[r²SCAN] YMg2Au (Cmcm): E_hull = 13 meV atom⁻¹, cohesive energy per atom = 3.29 eV per atom, density of states at the Fermi level = 0.58 per eV per atom, band value of the electronic specific heat coefficient = 5.44 mJ/(mol K²), density ρ = 6.10 g/cm^3, SOC-corrected formation energy = -0.569 eV per atom
[r²SCAN] CaMn2C2 (I4/mmm): E_hull = 90 meV atom⁻¹, cohesive energy per atom = 4.84 eV per atom, density of states at the Fermi level = 0.26 per eV per atom, band value of the electronic specific heat coefficient = 3.05 mJ/(mol K²), density ρ = 4.64 g/cm^3
[r²SCAN] Nb3SnC2 (P63/mmc): E_hull = 34 meV atom⁻¹, cohesive energy per atom = 6.83 eV per atom, density of states at the Fermi level = 0.48 per eV per atom, band value of the electronic specific heat coefficient = 6.72 mJ/(mol K²), density ρ = 8.19 g/cm^3, SOC-corrected formation energy = -0.530 eV per atom
[r²SCAN] Y3Pd5Al (Imma): E_hull = 2 meV atom⁻¹, cohesive energy per atom = 4.99 eV per atom, density of states at the Fermi level = 0.54 per eV per atom, band value of the electronic specific heat coefficient = 11.43 mJ/(mol K²), density ρ = 7.89 g/cm^3